Simulation summary

Q: What does r2SCAN give for Ag2HgSiO4 in Fmm2?
A: The Ag-site Vzz is 7.37 ×10²¹ V/m², the Ag-site field-gradient asymmetry parameter is 0.90, the Si-site Vzz is 1.48 ×10²¹ V/m² and the Si-site field-gradient asymmetry parameter is 0.85.

Task: estimate the r2SCAN result for BaCuSi3Sr in Fmmm, orthorhombic.
Answer: Ba-site Vzz -5.27 ×10²¹ V/m², Ba-site field-gradient asymmetry parameter 0.86, magnitude of the Ba quadrupole coupling constant 30.1 MHz, max. NQR freq. (Ba) 16.8 MHz, Sr-site Vzz -2.47 ×10²¹ V/m² and Sr-site field-gradient asymmetry parameter 0.18

Q: What does r²SCAN+U give for NiReF6 in R-3?
A: The Ni-site Vzz is -0.22 ×10²¹ V/m², the Ni-site field-gradient asymmetry parameter is 0.00, the magnitude of the Ni quadrupole coupling constant is 0.872 MHz, the max. NQR freq. (Ni) is 0.436 MHz, the Re-site Vzz is -2.24 ×10²¹ V/m² and the Re-site field-gradient asymmetry parameter is 0.00.

Task: estimate the r2SCAN result for Li8NbO6 in P-1, triclinic.
Answer: Nb-site Vzz 5.23 ×10²¹ V/m², Nb-site field-gradient asymmetry parameter 0.82, magnitude of the Nb quadrupole coupling constant 40.5 MHz and max. NQR freq. (Nb) 6.36 MHz

Task: estimate the r2SCAN result for Cu6NbPd12 in R-3, rhombohedral.
Answer: Nb-site Vzz -1.63 ×10²¹ V/m², Nb-site field-gradient asymmetry parameter 0.00, magnitude of the Nb quadrupole coupling constant 12.6 MHz, max. NQR freq. (Nb) 2.10 MHz, Cu-site Vzz 0.80 ×10²¹ V/m² and Cu-site field-gradient asymmetry parameter 0.63

Task: estimate the r2SCAN result for Fe2Pd8V in C2/m, monoclinic.
Answer: V-site Vzz 1.65 ×10²¹ V/m², V-site field-gradient asymmetry parameter 0.46, magnitude of the V quadrupole coupling constant 2.08 MHz, max. NQR freq. (V) 0.436 MHz, Fe-site Vzz -1.35 ×10²¹ V/m² and Fe-site field-gradient asymmetry parameter 0.29

Q: What does r2SCAN give for Al2Au2MgSc in P-3m1, trigonal?
A: The Sc-site Vzz is -0.49 ×10²¹ V/m², the Sc-site field-gradient asymmetry parameter is 0.00, the magnitude of the Sc quadrupole coupling constant is 2.61 MHz, the max. NQR freq. (Sc) is 0.559 MHz, the Mg-site Vzz is -0.92 ×10²¹ V/m² and the Mg-site field-gradient asymmetry parameter is 0.00.

Task: estimate the r²SCAN+rVV10 result for AgLaSeSrTe2 in Cmcm, orthorhombic.
Answer: La-site Vzz -2.17 ×10²¹ V/m², La-site field-gradient asymmetry parameter 0.57, magnitude of the La quadrupole coupling constant 10.8 MHz, max. NQR freq. (La) 2.23 MHz, Te-site Vzz 16.4 ×10²¹ V/m² and Te-site field-gradient asymmetry parameter 0.13

Task: estimate the r2SCAN result for SrAgGe2 in P21/m.
Answer: Sr-site Vzz -1.70 ×10²¹ V/m², Sr-site field-gradient asymmetry parameter 0.99, magnitude of the Sr quadrupole coupling constant 12.6 MHz, max. NQR freq. (Sr) 1.91 MHz, Ag-site Vzz 7.24 ×10²¹ V/m² and Ag-site field-gradient asymmetry parameter 0.31

Q: What does r2SCAN give for As2Ni4Sr in Cmmm, orthorhombic?
A: The Sr-site Vzz is -3.35 ×10²¹ V/m², the Sr-site field-gradient asymmetry parameter is 0.20, the magnitude of the Sr quadrupole coupling constant is 24.7 MHz, the max. NQR freq. (Sr) is 4.11 MHz, the As-site Vzz is 6.31 ×10²¹ V/m² and the As-site field-gradient asymmetry parameter is 0.14.

Q: What does r²SCAN+rVV10 give for C6H10Cl6O2 in P21/c?
A: The O-site Vzz is -18.5 ×10²¹ V/m², the O-site field-gradient asymmetry parameter is 0.85, the magnitude of the O quadrupole coupling constant is 11.5 MHz and the max. NQR freq. (O) is 3.11 MHz.

Task: estimate the r²SCAN+U result for CeLiO12P4 in C2/c, monoclinic.
Answer: Li-site Vzz -0.11 ×10²¹ V/m², Li-site field-gradient asymmetry parameter 0.34, magnitude of the Li quadrupole coupling constant 0.107 MHz and max. NQR freq. (Li) 0.054 MHz

Q: What does r²SCAN+rVV10 give for BrHTeTh in R3m, rhombohedral?
A: The Th-site Vzz is 16.8 ×10²¹ V/m², the Th-site field-gradient asymmetry parameter is 0.00, the magnitude of the Th quadrupole coupling constant is 1265 MHz, the max. NQR freq. (Th) is 380 MHz, the H-site Vzz is -0.44 ×10²¹ V/m² and the H-site field-gradient asymmetry parameter is 0.00.

Task: estimate the r2SCAN result for Ru5Sc2Si2V in P4/mbm, tetragonal.
Answer: Sc-site Vzz -2.52 ×10²¹ V/m², Sc-site field-gradient asymmetry parameter 0.51, magnitude of the Sc quadrupole coupling constant 13.4 MHz, max. NQR freq. (Sc) 2.80 MHz, V-site Vzz -0.29 ×10²¹ V/m² and V-site field-gradient asymmetry parameter 0.00

Task: estimate the r2SCAN result for AgMn2Se6Tl3 in C2/m, monoclinic.
Answer: Ag-site Vzz 2.09 ×10²¹ V/m², Ag-site field-gradient asymmetry parameter 0.24, Mn-site Vzz 0.72 ×10²¹ V/m², Mn-site field-gradient asymmetry parameter 0.15, magnitude of the Mn quadrupole coupling constant 5.75 MHz and max. NQR freq. (Mn) 1.72 MHz

Q: What does r²SCAN+U give for CoF6MnZn in P-31c, trigonal?
A: The Zn-site Vzz is 1.49 ×10²¹ V/m², the Zn-site field-gradient asymmetry parameter is 0.00, the magnitude of the Zn quadrupole coupling constant is 4.41 MHz, the max. NQR freq. (Zn) is 1.32 MHz, the Co-site Vzz is 9.70 ×10²¹ V/m² and the Co-site field-gradient asymmetry parameter is 0.00.

Q: What does r2SCAN give for Se3TiZr in C2/m, monoclinic?
A: The Zr-site Vzz is 2.07 ×10²¹ V/m², the Zr-site field-gradient asymmetry parameter is 0.71, the magnitude of the Zr quadrupole coupling constant is 8.81 MHz, the max. NQR freq. (Zr) is 2.45 MHz, the Ti-site Vzz is 2.10 ×10²¹ V/m² and the Ti-site field-gradient asymmetry parameter is 0.71.

Q: What does r2SCAN give for La4Pt3Sn in Pmm2, orthorhombic?
A: The Sn-site Vzz is -7.60 ×10²¹ V/m² and the Sn-site field-gradient asymmetry parameter is 0.14.

Task: estimate the r2SCAN result for LaAu2In in P63/mmc.
Answer: La-site Vzz -2.73 ×10²¹ V/m², La-site field-gradient asymmetry parameter 0.00, magnitude of the La quadrupole coupling constant 13.6 MHz, max. NQR freq. (La) 2.91 MHz, In-site Vzz 11.6 ×10²¹ V/m² and In-site field-gradient asymmetry parameter 0.00

Q: What does r²SCAN+U give for FeH2O6P2Rb in P63mc, hexagonal?
A: The Rb-site Vzz is -0.80 ×10²¹ V/m², the Rb-site field-gradient asymmetry parameter is 0.00, the magnitude of the Rb quadrupole coupling constant is 2.59 MHz, the max. NQR freq. (Rb) is 1.30 MHz, the Fe-site Vzz is 1.79 ×10²¹ V/m² and the Fe-site field-gradient asymmetry parameter is 0.01.

Q: What does r2SCAN give for Ti2V2Zn in I4/mmm, tetragonal?
A: The Ti-site Vzz is 1.14 ×10²¹ V/m², the Ti-site field-gradient asymmetry parameter is 0.14, the magnitude of the Ti quadrupole coupling constant is 6.82 MHz, the max. NQR freq. (Ti) is 1.46 MHz, the V-site Vzz is 2.06 ×10²¹ V/m² and the V-site field-gradient asymmetry parameter is 0.20.

Q: What does r2SCAN give for MgNa2O6Pb2 in C2/m, monoclinic?
A: The Mg-site Vzz is -1.63 ×10²¹ V/m², the Mg-site field-gradient asymmetry parameter is 0.55, the magnitude of the Mg quadrupole coupling constant is 7.85 MHz and the max. NQR freq. (Mg) is 2.24 MHz.

Task: estimate the r2SCAN result for Au4BaCaIn2 in R-3m, rhombohedral.
Answer: Ba-site Vzz -7.26 ×10²¹ V/m², Ba-site field-gradient asymmetry parameter 0.00, magnitude of the Ba quadrupole coupling constant 41.4 MHz, max. NQR freq. (Ba) 20.7 MHz, Ca-site Vzz -0.65 ×10²¹ V/m² and Ca-site field-gradient asymmetry parameter 0.00

Q: What does r2SCAN give for M'-DyO4Ta?
A: The Ta-site Vzz is -30.0 ×10²¹ V/m², the Ta-site field-gradient asymmetry parameter is 0.22, the magnitude of the Ta quadrupole coupling constant is 2297 MHz and the max. NQR freq. (Ta) is 490 MHz.